Simulation summary

Cu4AgTa [#216] | HSE | polycrystalline Poisson's ratio ν (Hill average) 0.296 | aggregate compressional wave velocity V_P 4.811 km s⁻¹ | speed of sound (shear waves, polycrystal) 2.591 km s⁻¹ | θ_D from elastic constants 362.3 K
hexagonal yttrium oxide sulfide [#164], Y-site vacancy | HSE | (+/3+) level relative to the valence band maximum 1.24 eV | (+/3+) level's depth below the conduction band minimum 2.90 eV | (3-/+) level relative to the valence band maximum 1.36 eV | (3-/+) level's depth below the conduction band minimum 2.78 eV
TiCs2I4F2 [#12] | r2SCAN+rVV10 | energy above the convex hull 69 meV atom⁻¹ | atomisation energy per atom 3.59 eV per atom | density ρ 4.46 g/cc | formation energy with SOC -2.016 eV per atom
LaRhIr [Imma] | r²SCAN | ħω_p 3.10 eV | rms band velocity at the Fermi level 4.23 ×10⁵ m/s | ρλ 22.5 ×10⁻¹⁶ Ω m² | lowest plasma frequency ω_p 3.05 eV | largest principal value of ω_p 3.19 eV | ρλ product along the best axis 21.7 ×10⁻¹⁶ Ω m²
La2NiPd3Ga2 [P3m1] | r²SCAN | second-order elastic constant C11 158 GPa | second-order elastic constant C12 79.1 GPa | second-order elastic constant C13 63.0 GPa | second-order elastic constant C33 108 GPa | second-order elastic constant C44 24.7 GPa | second-order elastic constant C14 2.4 GPa
RuAl(110) deposited on Sn-ended Ti2SnC(0001) (211 MAX type) | r2SCAN+rVV10 | interfacial distance 2.40 angstrom
Pb(N3)Cl [P21/m] | r²SCAN | mean Bader atomic volume of lead 21.9 Å^3 | mean Bader atomic volume of nitrogen 12.5 Å^3 | mean Bader atomic volume of chlorine 26.4 Å^3
Ir2Si deposited on GaSb(110) | r²SCAN | interfacial energy γ 0.84 J/m²